Computed values

trigonal PNSe (P32) / DFT-LDA / θ_D from elastic constants 363.5 K
La2Pd4Ge3Bi (P-4m2) / r2SCAN meta-GGA / free-carrier plasma frequency 4.37 eV / r.m.s. Fermi speed 5.31 ×10⁵ m/s / ρ_0 × λ 14.3 ×10⁻¹⁶ Ω m² / minimum plasma energy ħω_p 3.03 eV / largest intraband plasma frequency 4.90 eV / resistivity × MFP along the best axis 11.7 ×10⁻¹⁶ Ω m²
O1-NiO2 (P-3m1), uniaxial [1-100] strain of +1.5% / DFT-LDA / energy relative to the unstrained structure 2.066 meV atom⁻¹ / uniaxial stress σ (positive in tension) 5.035 GPa
Ti2MnIr2CuAl2 (P-4m2) / r2SCAN meta-GGA / V/N 14 Å^3/atom
hexagonal ordered W0.75Mo0.25S2 (P-6m2), S 2p3/2 core level / HSE06 hybrid DFT / BE relative to the VBM 161.70 eV
monoclinic RuTe8Cl2 (C2/c) / r2SCAN+rVV10 shifted to the HSE06 gap / n_b(589 nm) 3.71 / n (E ∥ a, λ = 589 nm) 4.57 / refractive index along c* at a wavelength of 589 nm 4.88
Gd0.125Y0.875AlO3 (Pnma), random solid solution / r2SCAN meta-GGA / mean abs. μ_spin in Gd spheres 6.85 μB
orthorhombic ordered TaW0.5Mo0.5As2 (Amm2) / rev-vdW-DF2 / DOS near E_F (about ±0.2 eV) 0.420 states/eV per atom
tetragonal Ca3W2N6 (I4/mmm), hole-type charge carriers / r2SCAN+SOC (remark: The undoped crystal's own electrons and holes change the coefficient by 10 μV/K or more up to 10²¹ per cm³ at 300 K, up to 10²¹ at 600 K and up to 10²¹ at 900 K, and the second set's often at heavier doping and lower temperature too. Those values hang on the overlap, and on giving electrons and holes the same relaxation time. r2SCAN can close a real gap. HSE06 gives these bands no gap) / absolute Seebeck coefficient S(T = 300 K) at doping level N = 1e+18 cm⁻³ 3 μV K⁻¹ / absolute Seebeck coefficient S(T = 300 K) at doping level N = 1e+19 cm⁻³ 3 μV K⁻¹ / absolute Seebeck coefficient S(T = 300 K) at doping level N = 1e+21 cm⁻³ 4 μV K⁻¹
rhombohedral SrAg2HgBr6 (R3) / r2SCAN+rVV10 / shortest Hg–Br bond length 2.78 Å / shortest Ag–Br bond length 2.80 Å / shortest Sr–Br bond length 3.00 Å
rhombohedral InRhF6 (R-3) / r2SCAN meta-GGA / elastic stiffness constant C11 65.9 GPa / elastic stiffness constant C12 7.7 GPa / elastic stiffness constant C13 38.2 GPa / elastic stiffness constant C33 92.3 GPa / elastic stiffness constant C44 49.6 GPa / elastic stiffness constant C14 -22.4 GPa
orthorhombic Ni2GeP (Pbcm) / r2SCAN meta-GGA / g(E_F) 0.48 per eV per atom